[r2SCAN meta-GGA] YB3O6 in P63/m: density = 2.35 g/cm³, cohesive energy = 6.85 eV/atom
[r2SCAN meta-GGA] Al2GeO6Sr in C2/c: magnetic moment = 0.00 μB per atom
[GGA-PBE] AlInN2 in P3m1: hole mass (harmonic mean over directions) = 0.426 m_e
[r2SCAN meta-GGA] Ba3Fe3O8 in P-3m1: volume = 14.9 Å³ per atom